DFT results

[r²SCAN] B₂Fe₅GeNb₂ (No. 127): magnetisation = 0.064 T, spin polarisation at Fermi level = -8 %
[r²SCAN] TiC on a SiGe(110) substrate: interface energy = 0.58 J/m²
[r²SCAN] La₂Pt₄SbSi₃ (No. 115) (remark: metallic, and in good metals electrons carry most of the heat): bulk over shear modulus = 3.25, longitudinal sound speed = 4.30 km/s, transverse sound speed = 2.01 km/s, mean sound speed = 2.26 km/s, Debye temperature = 250 K, minimum lattice thermal conductivity = 0.64 W/(m K)
[HSE06] 2H-molybdenum disulfide (No. 194), P_S-Ta_Mo: transition level below conduction band (0/-1) = 1.28 eV, transition level above valence band (-1/-2) = 0.57 eV, transition level below conduction band (-1/-2) = 0.86 eV
[r²SCAN] LaSnZn (No. 194): states at the Fermi level per eV per atom of its element (La 5d) = 1.48, states at the Fermi level per eV per atom of its element (La 4f) = 0.079, states at the Fermi level per eV per atom of its element (Zn 3d) = 0.012, states at the Fermi level per eV per atom of its element (Sn 5s) = 0.003, states at the Fermi level per eV per atom of its element (Sn 5p) = 0.13
[r²SCAN] Ba3Sc2O6 (I4/mmm): strongest Raman line = 636 cm-1, strongest Raman line percent of area = 24, strongest Raman line efficiency = 95 ×10⁻⁹ per cm per sr, total Raman efficiency = 390 ×10⁻⁹ per cm per sr, mean electronic permittivity = 3.99
[r²SCAN] B₂InTi₂ (No. 65): plasma frequency = 3.67 eV, rms Fermi velocity = 4.06 ×10⁵ m/s, resistivity times mean free path = 16.2 ×10⁻¹⁶ Ω m², lowest plasma frequency = 2.88 eV, highest plasma frequency = 4.55 eV, resistivity times mean free path along best axis = 10.9 ×10⁻¹⁶ Ω m²
[r²SCAN+U+rVV10] Tl3Ni2F7 (Cmmm): sizes of spin moments (with spin-orbit coupling, Ni) = 1.72 μB
[HSEsol] Ge₄Hf₄NiPdPt₂ (No. 8): calculated band gap = 1.07 eV
[PBEsol] As₃Ge₂PPb₂ (No. 5) (remark: without LO-TO splitting): top optical phonon = 358 cm⁻¹
[r²SCAN+U] Co₈O₂₃Sr₈ (No. 107), V_Co×, site 4b at 0 0.5 0.25, Co-rich: unrelaxed formation energy = 5.93 eV, change of net moment = -3.5 μB
[r²SCAN] Mg3CuAu6 (P21/m): electrons per atom (filled shells, Cu 3d) = 9.8, band centre from the Fermi level (filled shells, Cu 3d) = -2.48 eV, electrons per atom (filled shells, Au 5d) = 9.8, band centre from the Fermi level (filled shells, Au 5d) = -4.84 eV
[r²SCAN+rVV10] ClH₂LiO (No. 51), Se_Cl, 1 in 8: substitution energy = 3.38 eV
[r²SCAN+rVV10] cubic AuCl₃Cs: energy of formation = -1.27 eV per atom
[r²SCAN+rVV10] ZrS₃/ZrNCl heterobilayer: binding energy = 14.11 meV/Å², spacing = 3.365 Å, interface dipole = 0.025 eV
[PBEsol+DMFT at 600 K with a fixed double counting] tetragonal diiron boride (No. 140), double counting: fixed, bands: pbesol, kelvin: 600: magnetic ions' share of the states at the poorer edge of the gap by DMFT, taken as 0 if there is no gap or a wide band sets it = 0.00 %, mean lasting moment of the Fe atoms by DMFT = 1.09 μB
[r²SCAN+rVV10 shifted to the HSE06 gap] AuBr₄Pu (No. 15): refractive index at 589 nm (at 27° from c) = 1.88, refractive index at 589 nm (at 22° from b) = 1.90, refractive index at 589 nm (at 13° from a) = 2.10
[r²SCAN+rVV10] S₄Sb₂Sr (No. 9): mean Bader charge (Sr) = 1.56 e, mean Bader charge (Sb) = 1.27 e, mean Bader charge (S) = -1.03 e
[r²SCAN] divanadium nitride (No. 60): resistivity times mean free path along worst axis = 15.8 ×10⁻¹⁶ Ω m²
[r²SCAN] calcium thiocyanate (No. 15): energy of formation = -0.52 eV per atom
[HSE06 + SOC] MgN₂Ti (No. 166): undoped Seebeck coefficient with scattering by density of states (900 K) = -15 μV/K
[r²SCAN+rVV10] Ag2CuSnTe4 (I-42m): states at Fermi level with spin-orbit coupling = 0.47 per eV per atom
[r²SCAN+rVV10] BiIPo (No. 156): field gradient Vzz (I) = 12.2 ×10²¹ V/m², field gradient's asymmetry (I) = 0.00, quadrupole coupling size (I) = 204 MHz, highest NQR line (I) = 61.1 MHz
[r²SCAN] Ba₆MgSr₃ (No. 11): elastic constant (C46) = 0.1 GPa